First-principles data

formula, space group, method, remark, net magnetic moment [μB per formula unit]
Ni5Co, P-6m2, HSE06, -, 6.14
Fe8Ti3Si, R3m, r2SCAN, -, 15.0
SnHf4I4, Ibam, r2SCAN+rVV10, -, 0.00
Fe4NbSc, F-43m, PBEsol+SOC, -, 6.01
Cu22Ca6Li, Fm-3m, r2SCAN, -, 0.00
KGeH3, Pnma, r2SCANh, -, 0.00
TaRuSi, Pnma, r2SCAN, -, 0.00
Cd3NiO4, Pmmm, AM05, -, 0.00
Ga3InCu8Ti2Sc2, I4/mmm, PBEsol, another spin order may be lower, 0.99
FeCo, P-6m2, PBEsol, doubtful, 0.26
AlNiCoNb, P-43m, WC, doubtful; another spin order may be lower, 1.15
PrNaTe2, Fd-3m, r2SCAN+rVV10, 4f moments left out, 0.00
MoScB4, P6/mmm, r2SCAN, -, 0.00
MoCrN2, P-6m2, PBEsol, not the ground state, 1.08
BiHf7Zr8O32, Cmm2, r2SCAN, -, 0.00
NbCrO4, Cmmm, r2SCAN+U, -, 0.00